DFT results

- Ba2Pd3InSn4 (P-4m2), 119Sn Mössbauer spectrum: DFT (r2SCAN) mean isomer shift against CaSnO3 or SnO2 1.98 mm/s
- Hf5Ru4Co (P4/mmm, no. 123): hybrid DFT (HSE06) formation energy -0.82 eV/atom